First-principles data

maximum microcline (AlKSi₃O₈) / r²SCAN / energy above hull (E_hull): 0.0 meV per atom / E_coh: 6.21 eV/atom / theoretical density: 2.54 g/cm3 [experiment: cohesive energy = 5.8108 eV per atom (microcline, atomization enthalpy at 298 K, thermochemical enthalpies), density = 2.56 g/cm³ (amazonite (feldspar))]
hexagonal triberyllium dinitride / r²SCAN / energy above hull (E_hull): 31 meV per atom / E_coh: 5.38 eV/atom / theoretical density: 2.70 g/cm3 [experiment: density = 2.71 g/cm³ (β, hexagonal, theoretical (X-ray) density)]